Computed values

According to DFT-r2SCAN, LiEuBO3 in C2/m, no. 12 has a calculated Eg (insulating spin channel) of 4.97 eV. At the DFT-r2SCAN level, NiFe(PO4)2 in R3 shows a calculated Eg (insulating spin channel) of 1.39 eV. At the r2SCAN+U level, LuNiO3 in Imma shows a calculated Eg (insulating spin channel) of 2.57 eV. At the r2SCAN+U level, Sr3YNi2O8 in Amm2, no. 38 shows a calculated Eg (insulating spin channel) of 1.76 eV. According to r2SCAN+U, MnCr2MoO8 in Cmmm, no. 65 has a calculated Eg (insulating spin channel) of 2.65 eV. At the DFT-r2SCAN level, 6H-BaFeO3 in P63/mmc shows a calculated Eg (insulating spin channel) of 1.48 eV.